[r2SCAN with HSE06 band edges] AgBi4F13 (space group I-4), missing Bi atom (remark: further charges may be stable): ZPL energy for electron capture by the -2 charge state = 3.82 eV, reorganisation energy λ for electron capture by a centre of charge -2 = 1.49 eV, average vibrational quantum for electron capture by a centre of charge -2 = 41 meV, classical ΔE_b for nonradiative electron capture at charge -2 = 0.90 eV, PL band maximum ħω_max for radiative capture of a CBM electron in charge state -2 = 2.32 eV, emission FWHM at 300 K for electron capture in charge state -2 = 0.72 eV
[r2SCAN+rVV10] K2Ca2USe6 (space group C2/m): centroid of the occupied Se 4p PDOS (E_VBM = 0) = -1.30 eV
[r²SCAN] Li2Ba2UN4 (space group C2/m): valence-band separation E_v1 − E_v2 = 0.33 eV
[r²SCAN] Ba6AgAu2N (space group R3): elastic constant C15 = 3.9 GPa
[GGA-PBEsol] FeCo2AlC (space group P4/mmm), biaxial ε_∥ = -2%, (100) plane: min. optical phonon freq. at Γ (imag. as negative) = 177.1 cm-1
[r2SCAN+rVV10] Cd2Br3F (space group C2/m): average phonon frequency of the Cd atoms = 104 cm-1, average phonon frequency of the Br atoms = 109 cm-1, average phonon frequency of the F atoms = 246 cm-1
[r2SCAN+rVV10] CsBa2Cl5 (space group P21/c): Cs 5p orbital occupancy per atom = 6.0, centroid of the occupied Cs 5p PDOS (E_VBM = 0) = -5.85 eV, Ba 5p orbital occupancy per atom = 6.0, centroid of the occupied Ba 5p PDOS (E_VBM = 0) = -10.27 eV, Cl 3p orbital occupancy per atom = 5.8, centroid of the occupied Cl 3p PDOS (E_VBM = 0) = -0.87 eV
[r2SCAN+rVV10] ZrTe(11-20) (P-6m2)/BN(0001) (P63/mmc) interface (remark: this method failed a lab check: work of separation): interfacial work of separation = 0.29 J m-2
[r²SCAN] Mg2FeRh5B2 (space group P4/mbm): magnetic moment per atom = 0.00 μ_B/atom
[r²SCAN] Sc3IrSi3 (space group C2/m): 450 nm reflectance = 45 %, 550 nm reflectance = 42 %, 633 nm reflectance = 43 %, 650 nm reflectance = 43 %
[r2SCAN+U] Ca2CoPoO6 (space group P21/c): antiferromagnetic-to-paramagnetic transition temperature = 25 K, mean-field transition temperature T_MF = 38 K, Curie–Weiss temperature = -32 K, width of the magnon spectrum = 9.5 meV, highest magnon speed = 4.9 km/s
[r2SCAN+rVV10] Y6BTe5 (space group C2/m): electric field gradient V_zz at B = 0.06 ×10²¹ V/m², electric field gradient asymmetry η at the boron nucleus = 0.88, magnitude of the B quadrupole coupling constant = 0.054 MHz, frequency of the uppermost B NQR line = 0.030 MHz
[r²SCAN] Y5Ga3(110) surface (space group C2/m), Y-terminated, with Y and Y beneath and, on the other side, Y2Ga2-terminated, with Y beneath: surface energy averaged over both terminations = 1.17 J m-2, average isotropic surface stress (positive = tensile) = 0.6 N/m
[r²SCAN] cubic Laves phase LaPt2(111) surface, terminated by half a layer of La, with Pt beneath and, on the other side, terminated by half a layer of La, with 3 Pt beneath: surface energy averaged over both terminations = 1.33 J m-2, average isotropic surface stress (positive = tensile) = 0.9 N/m
[r2SCAN+rVV10] C19H13N3 (space group P-1): minimum C–H interatomic distance = 1.08 Å, closest C–C contact distance = 1.22 Å, closest N–N contact distance = 1.30 Å, minimum C–N interatomic distance = 1.34 Å
[r²SCAN] Ba2HfSnO6 (space group Fm-3m): E_above_hull = 0.0 meV/atom, cohesive energy per atom = 6.15 eV per atom, density = 7.75 g/cm^3, ΔE_f with SOC = -3.074 eV per atom
[HSE] Al2SSe2 (space group Imm2), neutral missing S atom, 45 atoms/cell: mean outward displacement of first-shell atoms from the defect site = -0.332 Å, maximum host-atom displacement = 0.445 Å
[GGA-PBEsol] Nb2RhSi2 (space group P4/mbm) (remark: without LO-TO splitting): highest optical phonon frequency at Γ = 471 cm-1
[r²SCAN] Zr2TiPt3GeSi2 (space group Imm2), shear strain of +2.25% between the [010] and [001] directions: min. optical phonon freq. at Γ (imag. as negative) = 95.31 cm-1, mean electronic dielectric constant ε_∞ = 15.85, long-wavelength index of refraction (isotropic average) = 3.981
[HSE] TlCaI3 (space group Cmcm): calculated bandgap = 4.09 eV
[r²SCAN] CeMgPN (space group R-3m): valence-band separation E_v1 − E_v2 = 0.00 eV
[r²SCAN] CaPdP2O7 (space group Imma): E_above_hull = 0.0 meV/atom, cohesive energy per atom = 5.33 eV per atom, density = 3.85 g/cm^3
[r²SCAN] La5MnPb3 (space group Pbcm): magnetic polarization J = 0.082 T, spin polarization at E_F = -80 %
[r2SCAN+rVV10] Tl3Sc2USe6 (space group C2/m): E_above_hull = 15 meV/atom, cohesive energy per atom = 4.50 eV per atom, density = 7.22 g/cm^3, ΔE_f with SOC = -1.316 eV per atom